Simulation summary

Q: What does DFT-PBEsol give for GaNiMo4S8 in F-43m, no. 216?
A: The volume of the unit cell is 946.2 Å³ and the number of atoms in the cell is 56.

Q: What does AM05 give for L12 MnPt3 in Pm-3m?
A: The cell volume is 57.64 Å³ and the number of atoms in the cell is 4.

Q: What does DFT (r2SCAN) give for IrMg2Si in P63/mmc, no. 194?
A: The volume of the conventional unit cell is 132.8 Å³ and the number of atoms in the cell is 8.

Task: estimate the WC result for SnRu in Pm-3m, no. 221.
Answer: cell volume 32.78 Å³, number of formula units Z 1 and volume per atom 16.39 Å³